First-principles data

Crystal & Space group & System & Method & Result \\
\hline
Li4SiGeS6 & Cm, monoclinic & -1.5% (001) biaxial strain & DFT-r2SCAN & energy relative to the unstrained cell 2.374 meV/atom; mean in-plane stress, positive in tension -1.200 GPa \\
Hg4Zn3Se2Te5 & R3m & +4.5% shear strain between [1-100] and [0001] & Stillinger-Weber (force field) & energy relative to the unstrained cell 3.145 meV/atom; shear stress 0.760 GPa \\